Compound & Space group & System & Method & Remark & Result \\
\hline
β-lithium phosphate & - & Mg-on-Li substitution, site 2a at 0 0.16 0 & r2SCAN with HSE06 band edges & - & luminescence band width at 300 K for capture of a hole by the defect with charge 0 0.83 eV \\
B2 Ca1 O6 Sn1 & R-3, #148 & Al-on-Sn substitution & r2SCAN with HSE06 band edges & further charges may be stable & photoluminescence linewidth at 300 K for recombination of a conduction-band electron with the defect in charge state 0 0.86 eV \\
pyrochlore lutetium stannate & - & Sn-on-Lu antisite defect & r2SCAN with HSE06 band edges & - & luminescence band width at 300 K for capture of a hole by the defect with charge -1 0.63 eV \\
Ag5 S6 Sr2 Y1 & C2/m, #12 & H interstitial & r2SCAN with HSE06 band edges & - & luminescence band width at 300 K for capture of a hole by the defect with charge -1 0.33 eV \\
anti-Ruddlesden–Popper Ca4Bi2O & - & missing Bi atom & r2SCAN+rVV10 with HSE06 band edges & - & photoluminescence linewidth at 300 K for recombination of a conduction-band electron with the defect in charge state +2 0.31 eV \\
BiInO3 & Pna21 & V on In's site & r2SCAN with HSE06 band edges & - & photoluminescence linewidth at 300 K for recombination of a conduction-band electron with the defect in charge state +2 0.62 eV \\
alpha-AgGaO2 & R-3m & interstitial Ga & DFT-HSE06 & further charges may be stable & photoluminescence linewidth at 300 K for recombination of a conduction-band electron with the defect in charge state +2 0.42 eV \\
As2 Mg1 O8 Zn2 & P21/c, #14 & F-on-O substitution, site 4e at 0.28 0.64 0.46 & r2SCAN with HSE06 band edges & - & luminescence band width at 300 K for capture of a hole by the defect with charge -1 0.73 eV \\
OI-hafnium oxide & - & missing O atom, site 8c at 0.0 0.02 0.74 & DD-RSH-CAM & further charges may be stable & luminescence band width at 300 K for capture of a hole by the defect with charge +1 0.71 eV \\
Li4 Nb1 O12 Ta3 & R3, #146 & Co-on-Li substitution, site 3a at 0 0 0.75 & r2SCAN with HSE06 band edges & further charges may be stable & photoluminescence linewidth at 300 K for recombination of a conduction-band electron with the defect in charge state +3 0.57 eV \\
cubic yttrium oxide & - & C-on-Y substitution, site 24d at 0.28 0 0.25 & DFT-HSE06 & - & luminescence band width at 300 K for capture of a hole by the defect with charge -2 0.91 eV \\
sodium thioarsenite (Na3AsS3) & P213, #198 & S self-interstitial & r2SCAN with HSE06 band edges & further charges may be stable & photoluminescence linewidth at 300 K for recombination of a conduction-band electron with the defect in charge state +1 0.41 eV \\
Al3 In1 Sb4 & P-43m, #215 & missing Sb atom & r2SCAN+rVV10 with HSE06 band edges & further charges may be stable & photoluminescence linewidth at 300 K for recombination of a conduction-band electron with the defect in charge state +1 0.34 eV \\
Mg6 O8 Ti1 & Fm-3m, #225 & N-on-O substitution, site 24e at 0.23 0 0 & r2SCAN with HSE06 band edges & - & photoluminescence linewidth at 300 K for recombination of a conduction-band electron with the defect in charge state 0 0.72 eV \\
Al7 In1 N8 & Cm, #8 & missing N atom, site 4b at 0.03 0.27 0.19 & r2SCAN with HSE06 band edges & further charges may be stable & luminescence band width at 300 K for capture of a hole by the defect with charge 0 0.54 eV \\
scheelite-type zirconium silicate & - & Nb-on-Zr substitution & r2SCAN with HSE06 band edges & - & luminescence band width at 300 K for capture of a hole by the defect with charge 0 0.64 eV \\
yttrium pentaphosphate (YP5O14) & C2/c, #15 & missing Y atom, site 4e at 0 0.47 0.25 & r2SCAN with HSE06 band edges & - & photoluminescence linewidth at 300 K for recombination of a conduction-band electron with the defect in charge state -2 0.92 eV \\
Sr2InNbO6 & P21/c & Sr on In's site & r2SCAN with HSE06 band edges & further charges may be stable & photoluminescence linewidth at 300 K for recombination of a conduction-band electron with the defect in charge state 0 0.76 eV \\
C1 F1 K3 O3 & R-3c, #167 & K self-interstitial & r2SCAN with HSE06 band edges & further charges may be stable & luminescence band width at 300 K for capture of a hole by the defect with charge 0 1.05 eV \\
lithium hexafluoroarsenate (LiAsF6) & R-3, #148 & missing Li atom & r2SCAN with HSE06 band edges & further charges may be stable & photoluminescence linewidth at 300 K for recombination of a conduction-band electron with the defect in charge state 0 0.95 eV \\
HfTiO4 & P-1 & Cl on O's site, site 2i at 0.22 0.08 0.88 & r2SCAN with HSE06 band edges & further charges may be stable & luminescence band width at 300 K for capture of a hole by the defect with charge 0 0.55 eV \\
Mg2SiSe4 & Pnma & Mg on Si's site & r2SCAN with HSE06 band edges & - & photoluminescence linewidth at 300 K for recombination of a conduction-band electron with the defect in charge state -1 0.39 eV \\
Al1 In1 O4 Zn1 & Cmcm, #63 & Mg-on-In substitution & r2SCAN with HSE06 band edges & further charges may be stable & photoluminescence linewidth at 300 K for recombination of a conduction-band electron with the defect in charge state 0 0.68 eV \\
NaCl-type barium telluride & - & missing Te atom & r2SCAN+rVV10 with HSE06 band edges & further charges may be stable & photoluminescence linewidth at 300 K for recombination of a conduction-band electron with the defect in charge state +2 0.32 eV \\